YBi(PO₄)₂ (I-4m2), nitrogen at the oxygen position, 8i site at (0.17, 0, 0.66), under the growth conditions most favorable for the defect by r2SCAN with HSE06 band edges → formation energy with Fermi level in mid gap 1.64 eV
Zn2PBr (I-42d) by strained cells' levels (r2SCAN, without spin-orbit coupling) → holes' deformation potential 2.2 eV
galena (PbS) (Fm-3m) by r2SCAN and r2SCAN+rVV10 → static dielectric constant 193.0 [experiment: static permittivity = 170 (rock salt, low-frequency)]
Mg₂Al₂Se₅ (P-3m1), aluminum vacancy by HSE06 (remark: further charges may be stable) → transition level above valence band (+1/-1) 0.63 eV, transition level below conduction band (+1/-1) 1.51 eV, transition level above valence band (-1/-3) 1.08 eV, transition level below conduction band (-1/-3) 1.06 eV
Ba2BiInO6 (Fm-3m), electrons by HSE06 + spin-orbit coupling → Seebeck coefficient at 300 K (doping 1e+18 per cm³) -251 μV/K, Seebeck coefficient at 300 K (doping 1e+19 per cm³) -92 μV/K, Seebeck coefficient at 300 K (doping 1e+20 per cm³) -24 μV/K
Nb₇Mo₅ (Cmmm) by r2SCAN → volume 16.9 Å³/atom
WSnO₄ (P2₁3) by r2SCAN → lowest optical phonon at the zone centre (negative if imaginary) 48.16 cm⁻¹
NaPb₂LaBr₈ (P2/m) by r2SCAN+rVV10 → energy above hull 65 meV/atom, cohesive energy 3.48 eV/atom, density 4.79 g/cm³, formation energy with spin-orbit coupling -1.480 eV/atom
LiMgHgF6 (C2/c) by r2SCAN → largest spin moment within a sphere 0.33 μB, best other order less best altermagnet -6.6 meV per magnetic atom
Ag₂GaAlTe₄ (I-4), T = 300 K by r2SCAN+rVV10 → lattice thermal conductivity within one 100 nm grain (a) 1.0 W/(m K), lattice thermal conductivity within one 100 nm grain (b) 1.0 W/(m K), lattice thermal conductivity within one 100 nm grain (c) 0.87 W/(m K)
Y₃Ag₄Sn₄ (Immm) by r2SCAN → colour CIELAB (L*) 75, colour CIELAB (a*) 1, colour CIELAB (b*) -2, colour CIELAB (C*) 2
K₂Pb(SeO₃)₂ (R-3m) by r2SCAN → energy above hull 19 meV/atom, cohesive energy 3.78 eV/atom, density 4.53 g/cm³, formation energy with spin-orbit coupling -1.333 eV/atom